Q: What does PET-MAD-S 1.6 (machine-learned potential) give for ordered In0.75Ga0.25Sb (No. 8)?
A: The unit cell volume (16 atoms) is 534.7 Å³.

Q: What does SevenNet-0 (machine-learned potential) give for ScAlInGaO6 (No. 146)?
A: The unit cell volume (hexagonal axes, Z = 3) is 327.2 Å³.

Task: estimate the r²SCAN result for YMg14Mn (No. 187).
Answer: unit cell volume 367.4 Å³ and number of formula units Z 1

Task: estimate the r2SCAN+U result for TiVO4 (No. 12).
Answer: unit cell volume 281.8 Å³ and number of atoms in the cell 24

Q: What does RPBE give for Mg2ZnCd3SSe5 (No. 156)?
A: The unit cell volume (12 atoms) is 343.5 Å³.

Task: estimate the r2SCAN+rVV10 result for CrAu5 (No. 65).
Answer: unit cell volume 203.4 Å³ and number of formula units Z 2

Q: What does SevenNet-0 (machine-learned potential) give for CaCdS2O8 (No. 38)?
A: The unit cell volume is 311.7 Å³, the number of formula units Z is 2 and the volume per atom is 12.99 Å³.

Task: estimate the r2SCAN+U+rVV10 result for MnBr2 (P-3m1).
Answer: unit cell volume (27 atoms) 716.9 Å³